Calculated properties

With DFT-PBEsol, we obtain for AuSnSb in F-43m a volume of the unit cell of 304.2 Å³ and a number of formula units Z of 4.

Calculations on Zr8TaW in P-1 with hybrid DFT (HSE06) yield a volume of the unit cell (10 atoms) of 220.0 Å³.